Computed values

ZnGeAsP [I212121] / r2SCANh, of the electrons alone, at long wavelengths / birefringence 0.045 / refractive index n 3.279
Lu2Mo3O12 (lutetium molybdate) [Pbcn] / HSE06, of the electrons alone, at long wavelengths / birefringence 0.019 / refractive index n 1.647
GaAlF6 [R-3] / r2SCAN, of the electrons alone, at long wavelengths / birefringence 0.004 / refractive index n 1.438
Ca2ZrTiO6 [P21/c] / r2SCAN, of the electrons alone, at long wavelengths / birefringence 0.018 / refractive index n 2.203
tetragonal BaO2 [I4/mmm] / PBE0, of the electrons alone, at long wavelengths / birefringence 0.065 / refractive index n 1.791; vs observed: refractive index = 1.775 (at 589 nm, middle principal value)
Pb2Ti3O8 [C2/m] / r2SCAN, of the electrons alone, at long wavelengths / birefringence 0.160 / refractive index n 2.363
CaHfN2 [R-3m] / r2SCANh, of the electrons alone, at long wavelengths / birefringence 0.248 / refractive index n 2.715
ZnAl3As3S [Pmn21] / HSEsol, of the electrons alone, at long wavelengths / birefringence 0.022 / refractive index n 2.760